Simulation summary

tricalcium tungstate (space group R-3, rhombohedral) | r²SCAN+rVV10 | net magnetic moment 0.00 μB/atom
K2MnCl4Br2 (space group I4/mmm, tetragonal), +2.4% isotropic strain within the (001) plane | PBEsol | net magnetic moment 0.33 μB/atom
Ge2N (space group I-4, tetragonal) | r2SCAN | net magnetic moment 0.00 μB/atom
PbGeTe2 (space group Pm, monoclinic) | r²SCAN+rVV10 | net magnetic moment 0.00 μB/atom
β-sodium diuranate | r2SCAN | net magnetic moment 0.00 μB/atom
Cr3MnPd12 (space group P4/mmm, tetragonal) | r2SCAN | net magnetic moment 0.00 μB/atom
Cd2Zn (space group Fm-3m) | r2SCAN | net magnetic moment 0.00 μB/atom
C4H12Br4CuN2 (space group C2/c, monoclinic), under 6 GPa | LDA | net magnetic moment 0.04 μB/atom
La3O4 (space group P63/mmc, hexagonal) | r2SCAN | net magnetic moment 0.00 μB/atom
CsEuAsTe3 (space group P21/c, monoclinic) | r²SCAN+rVV10 (remark: the magnetic order is undecided) | net magnetic moment 0.00 μB/atom
La4TiNb3VO15 (space group C2/m, monoclinic) | r2SCAN | net magnetic moment 0.00 μB/atom
spinel mercury chromium sulfide | BEEF-vdW | net magnetic moment 0.86 μB/atom; vs measured: saturation moment per atom 0.764 μB (spinel)
Ac3Tc2O10 (space group C2/m, monoclinic) | r2SCAN | net magnetic moment 0.00 μB/atom
VGaF6 (space group R-3, rhombohedral), +0.75% isotropic strain within the (0001) plane | LDA (remark: doubtful: it relaxed to a cell whose proportions differ from the given one's by over 8%) | net magnetic moment 0.25 μB/atom
CoRh2Pd (space group R3m, rhombohedral) | r2SCAN | net magnetic moment 0.00 μB/atom
CsGdSeS (space group P-6m2, hexagonal) | r²SCAN+rVV10 | net magnetic moment 0.00 μB/atom
Na2MgMnCl6 (space group R3) | r²SCAN+U | net magnetic moment 0.00 μB/atom
Ba4Zn2Al3 (space group C2/m, monoclinic) | r2SCAN | net magnetic moment 0.00 μB/atom
TiTeO4 (space group Pnna, orthorhombic) | r²SCANh | net magnetic moment 0.00 μB/atom
V5O4 (space group C2/m, monoclinic) | r2SCAN | net magnetic moment 0.00 μB/atom
CaLaPt2P2 (space group P-6m2, hexagonal) | r2SCAN | net magnetic moment 0.00 μB/atom
Ba4TiIr3O12 (space group R-3m) | r2SCAN | net magnetic moment 0.03 μB/atom
double perovskite La2CoPtO6 | r²SCAN+U | net magnetic moment 0.00 μB/atom
Ga34Ge3S35 (space group Cm, monoclinic) | HSE06+D3 | net magnetic moment 0.00 μB/atom
TiMnCo4 (space group F-43m, cubic) | r2SCAN | net magnetic moment 1.53 μB/atom
TaWCo4 (space group Cmmm, orthorhombic) | PBEsol | net magnetic moment 0.39 μB/atom
Li8O(SO4)3 (space group Fm-3c, cubic) | r2SCAN | net magnetic moment 0.00 μB/atom
BaLaNb2O3N3 (space group Pc, monoclinic) | HSE06 | net magnetic moment 0.00 μB/atom
MgV2O6 (space group P-3) | r²SCANh | net magnetic moment 0.00 μB/atom
PbCo2V2O8 (space group I41cd, tetragonal) | r²SCAN+U | net magnetic moment 0.00 μB/atom
CoPdAl2 (space group P4/mmm, tetragonal) | r2SCAN | net magnetic moment 0.28 μB/atom
Zr3Al2N (space group P4132) | r2SCAN (remark: the magnetic order is undecided) | net magnetic moment 0.09 μB/atom